Computed values

Electrons in TaIrSi (space group Pnma) was studied in HSE06+SOC, where its Seebeck coefficient α for a doping density of 1e+18/cm³ at 600 K equals -6 μV/K, its Seebeck coefficient α for a doping density of 1e+19/cm³ at 600 K equals -6 μV/K, its Seebeck coefficient α for a doping density of 1e+20/cm³ at 600 K equals -6 μV/K and its Seebeck coefficient α for a doping density of 1e+21/cm³ at 600 K equals -12 μV/K. Within r²SCAN+rVV10, orthorhombic La₄SnSe₂S (space group Imma) is found to have a principal EFG component V_zz at the Sn site of -0.77 ×10²¹ V/m², an asymmetry parameter η of the Sn EFG tensor of 0.05, a principal EFG component V_zz at the S site of -1.09 ×10²¹ V/m², an asymmetry parameter η of the S EFG tensor of 0.58, a modulus of the sulfur nuclear quadrupole coupling e²Qq/h of 1.84 MHz and a highest nuclear quadrupole resonance frequency of sulfur of 0.969 MHz. Within r2SCAN, Au3P (space group Pmmn) is found to have a mean Bader atomic volume of gold of 19.5 Å3 and a mean Bader atomic volume of phosphorus of 15.4 Å3. Within r2SCAN, TaMo8 (space group I4/mmm) is found to have an elastic constant C11 of 480 GPa, an elastic constant C12 of 160 GPa, an elastic constant C13 of 158 GPa, an elastic constant C33 of 481 GPa, an elastic constant C44 of 103 GPa and an elastic constant C66 of 107 GPa.